We ran r²SCAN+rVV10 on HfZrSe₂Te₂ (space group C2/m) and found that its cell volume (12 atoms) is 343.7 Å³.
When HgBeCrF4 (space group P4/n) is calculated with r²SCAN, the cell volume (Z = 2) is 233.4 Å³ and the volume per atom is 16.67 Å³.
We ran OFR2 on Ti₃Sn (space group Pm3̄n) and found that its unit cell volume is 140.5 Å³, its number of atoms in the cell is 8 and its volume per atom is 17.56 Å³.
We ran PET-MAD-S 1.6 (machine-learned potential) on HfPd₂Cu (space group I4/mmm) and found that its cell volume V is 120.8 Å³ and its number of formula units Z is 2.